DFT results

Bh CoPt (space group P-6m2); r2SCAN; conventional cell volume: 26.73 Å³; number of atoms in the cell: 2
rhombohedral PbRuO3 (space group R3m); MACE-MPA-0 (machine-learned potential) (remark: not the ground state); conventional cell volume (hexagonal axes): 194.6 Å³; number of atoms in the cell: 15; volume per atom: 12.97 Å³